DFT results

HSE gives cubic LuGaF6 [#225] a calculated electronic band gap of 8.88 eV.
rev-vdW-DF2 gives hexagonal Ti2Te3 [#194] a calculated electronic band gap of 0.00 eV.
r2SCAN+SOC predicts that cubic TaMo15 [#221] (ε_biax = +0.5% in the (001) plane) has a calculated electronic band gap of 0.00 eV.
As measured, BeSe (F-43m) has a band gap of 4.0 eV. HSE gives BeSe [P63/mmc] a calculated electronic band gap of 1.10 eV.
HSE gives Ba3EuRu2O9 [P63/mmc] a calculated electronic band gap of 0.83 eV.
HSEsol gives tetragonal Sr2Cr3As2O2 [#119] (ε_biax = -2% in the (001) plane) a calculated electronic band gap of 0.00 eV.
HSE predicts that tetragonal MgMnPt2N [#123] (remark: not the ground state) has a calculated electronic band gap of 0.00 eV.
HSE gives rhombohedral InNiF6 [#148] (AFM, alternating (10-11) planes) (remark: doubtful) a calculated electronic band gap of 2.69 eV.
HSE predicts that monoclinic SnHSe2 [#6] has a calculated electronic band gap of 0.43 eV.
HSE predicts that rock-salt CaPo has a calculated electronic band gap of 2.07 eV.
In experiments on SnTe (Fm-3m), the band gap is 0.18 eV (NaCl type, at L). r2SCANh gives rock-salt SnTe (using the r²SCAN-relaxed structure) a calculated electronic band gap of 0.40 eV.
HSE gives orthorhombic Mg2ZrO4 [#55] a calculated electronic band gap of 5.49 eV.